PBEsol gives Rh2Cu (space group P-3m1, no. 164) a ρ of 11.54 g/cm³ and a N(E_F) of 0.95 per eV per atom. r2SCAN gives KPbIO6 (space group P312, no. 149) a ρ of 5.15 g/cm³, a ΔE vs. competing phases of 26 meV per atom and an atomisation energy per atom of 3.29 eV atom⁻¹. r2SCAN predicts that Cs3FeS3 (space group P-62m, no. 189) has a ρ of 3.47 g/cm³, a ΔE vs. competing phases of 100 meV per atom and an atomisation energy per atom of 3.33 eV atom⁻¹. r2SCAN+rVV10 gives Sr3Ru(CN)4 (space group R3m, no. 160) a ρ of 3.62 g/cm³ and an atomisation energy per atom of 5.81 eV atom⁻¹.